Simulation summary

Within the study of adsorption in HSE06 (starting from r2SCAN's structures), a (011̄2)-oriented surface of α-Fe₂O₃ (slab: large) is found to have a ΔE_ads(OH) at the HSE06 level of 1.81 eV.